compound, space group, system, theory, remark, result
Al1 Hf1 Pd5, "P4/mmm, No. 123", -, r²SCAN, -, mean imaginary dielectric constant ε₂ due to interband transitions at wavelengths of 800 to 2500 nm 8.4
Pd4Cu5, Immm, -, r²SCAN, -, "free-carrier plasma frequency 6.00 eV; root-mean-square Fermi velocity 7.22 ×10⁵ m/s; ρ·λ 10.4 ×10⁻¹⁶ Ω m²; ħω_p,min 5.55 eV; Drude plasma energy (maximum over directions) 6.48 eV; electrical resistivity times electron mean free path (ρ·λ) for transport along the best axis 8.46 ×10⁻¹⁶ Ω m²"
Ca1 La2 Ru1 (100) surface, "C2/m, No. 12", 6.3 Å thick layer, r²SCAN+SOC, doubtful: it includes the strain energy of another functional's geometry, specific surface energy 0.44 J m⁻²
Hf6PtCd, F4132, -, r²SCAN, -, shear elastic modulus 58 GPa; modulus of elasticity 150 GPa
Al7 Ni3 (110) surface, "Im-3m, No. 229", "outermost layer Al, subsurface Ni and, on the other side, outermost layer Ni, subsurface Al", r²SCAN, -, mean surface excess energy per unit area 1.63 J m⁻²; mean tensile surface stress τ (in-plane average) 0.7 N/m
bixbyite In2O3, Ia-3, interstitial F, HSE, F_i can rearrange into a lower defect; shallow levels aren't counted, most negative stable charge state -1 e
H8 Li6 Pd1, "Fm-3m, No. 225", -, r²SCAN, -, shortest Pd–H bond length 1.78 angstrom; shortest Li–H bond length 2.01 angstrom
BaCa3Se4, P4/mmm, at 2 GPa, r²SCAN, -, softest optical mode frequency at q = 0 (negative if unstable) 47.33 cm⁻¹; mean electronic dielectric constant ε∞ 5.099; orientationally averaged refractive index in the long-wavelength limit 2.258; Δn (ne − no) 0.000
silver aluminum telluride, "I-42d, No. 122", point defect N_Te, r²SCAN+rVV10 with HSE06 band edges, -, E(0/-1) - E_VBM 0.07 eV; E_CBM - E(0/-1) 2.05 eV
Li1 Na1 O4 S1, "I-4, No. 82", -, r²SCAN+D3(BJ), -, static k value 4.3
Ca3 Ge4 Mg4, "C2/m, No. 12", -, optPBE-vdW, -, N(E) within ~0.4 eV of EF 0.164 states/eV per atom
GeSe(001)/monoclinic BiVO4(010) junction, -, -, r²SCAN+rVV10 with HSE06 band edges, -, valence band offset ΔEv (positive if lower in BiVO4) 2.48 eV